{"formula": "Al5As6In2Sb", "sg": "Cm", "case": "neutral arsenic vacancy defect (site 1 of 6), simulation box of 42 atoms", "xc": "r2SCAN", "calculated gap between filled and empty levels [eV]": 0.000}
{"formula": "STa2", "case": "substitutional phosphorus on the sulfur site in a sheet, 1 out of 8", "xc": "HSE06", "calculated gap between filled and empty levels [eV]": 0.000}
{"formula": "ZrTi3O8", "sg": "P-4m2", "case": "neutral Ti vacancy (site 1 of 2), 48-atom cell", "xc": "DSH", "calculated gap between filled and empty levels [eV]": 1.450, "net spin moment of the cell [μB]": 4, "largest spin moment on one atom [μB]": 0.866}
{"formula": "Al3B5P5As3", "sg": "P3m1", "case": "S substituting for P (site 1 of 5), 1 in 15", "xc": "r2SCAN+D4", "calculated gap between filled and empty levels [eV]": 0.000}
{"formula": "CsCuS", "sg": "Cmcm", "case": "substitutional chlorine on the sulfur site, 1 out of 12", "xc": "SOGGA", "calculated gap between filled and empty levels [eV]": 0.172}
{"formula": "BrLuS", "sg": "Pmmn", "case": "substitutional arsenic on the sulfur site, 1 out of 8", "xc": "DD-r2SCANH", "calculated gap between filled and empty levels [eV]": 2.007, "net spin moment of the cell [μB]": 1, "largest spin moment on one atom [μB]": 0.516}
{"formula": "Al8P7As", "sg": "Amm2", "case": "neutral Al vacancy (site 5 of 6), 32-atom cell", "xc": "HSE06", "calculated gap between filled and empty levels [eV]": 0.000}
{"formula": "As4Ga8PSb3", "sg": "R3m", "case": "neutral gallium vacancy defect (site 7 of 8), simulation box of 48 atoms", "xc": "HSE06", "remark": "doubtful: a hybrid seldom loses a moment, so this one has probably kept a false state from its start", "calculated gap between filled and empty levels [eV]": 0.000, "net spin moment of the cell [μB]": 0.000, "largest spin moment on one atom [μB]": 0.306}
{"formula": "V5S8 (pentavanadium octasulfide)", "sg": "C2/m", "case": "substitutional hafnium on the vanadium site (site 1 of 3), 1 out of 10", "xc": "r2SCAN+D3(BJ)", "calculated gap between filled and empty levels [eV]": 0.087}
{"formula": "BiGaHRb", "sg": "P3m1", "case": "neutral hydrogen vacancy defect, simulation box of 36 atoms", "xc": "r2SCAN", "remark": "doubtful: the moment doesn't fit the electron count, so bands are partly filled on this k-mesh", "calculated gap between filled and empty levels [eV]": 0.000}
{"formula": "metacinnabar (mercuric sulfide)", "xc": "BEEF-vdW", "calculated gap between filled and empty levels [eV]": 0.000}
{"formula": "PbSn3Te4", "sg": "Cmmm", "case": "substitutional bismuth on the tin site (site 1 of 2), 1 out of 12", "xc": "mBEEF", "calculated gap between filled and empty levels [eV]": 0.000}